Within r2SCAN + spin-orbit coupling, holes in ordered CdTe0.75Se0.25 (#160) (remark: The undoped crystal's own electrons and holes change the coefficient by 10 μV/K or more up to 10¹⁹ per cm³ at 900 K, and the second set's often at heavier doping and lower temperature too. Those values hang on the gap, and on giving electrons and holes the same relaxation time. r2SCAN usually makes a gap too narrow. HSE06 gives these bands a gap of 0.91 eV) is found to have a thermopower at 900 K for a doping level of 1e+18 cm⁻³ of 88 μV K⁻¹, a thermopower at 900 K for a doping level of 1e+19 cm⁻³ of 364 μV K⁻¹, a thermopower at 900 K for a doping level of 1e+20 cm⁻³ of 203 μV K⁻¹ and a thermopower at 900 K for a doping level of 1e+21 cm⁻³ of 93 μV K⁻¹.
Within HSE06 + spin-orbit coupling, holes in BaTeS2 (#44) is found to have a thermopower at 900 K for a doping level of 1e+18 cm⁻³ of 619 μV K⁻¹, a thermopower at 900 K for a doping level of 1e+19 cm⁻³ of 422 μV K⁻¹, a thermopower at 900 K for a doping level of 1e+20 cm⁻³ of 236 μV K⁻¹ and a thermopower at 900 K for a doping level of 1e+21 cm⁻³ of 108 μV K⁻¹.
Holes in vacancy-ordered double perovskite cesium hexachloroplatinate(IV) (#225) was studied in HSE06 + spin-orbit coupling (remark: The holes are so heavy that they may hop rather than move in bands, which the calculation assumes), where its thermopower at 900 K for a doping level of 1e+18 cm⁻³ equals 801 μV K⁻¹, its thermopower at 900 K for a doping level of 1e+19 cm⁻³ equals 603 μV K⁻¹, its thermopower at 900 K for a doping level of 1e+20 cm⁻³ equals 404 μV K⁻¹ and its thermopower at 900 K for a doping level of 1e+21 cm⁻³ equals 204 μV K⁻¹.
Holes in cadmium oxyorthosilicate (#129) was studied in HSE06 + spin-orbit coupling, where its thermopower at 900 K for a doping level of 1e+18 cm⁻³ equals 837 μV K⁻¹, its thermopower at 900 K for a doping level of 1e+19 cm⁻³ equals 639 μV K⁻¹, its thermopower at 900 K for a doping level of 1e+20 cm⁻³ equals 441 μV K⁻¹ and its thermopower at 900 K for a doping level of 1e+21 cm⁻³ equals 248 μV K⁻¹.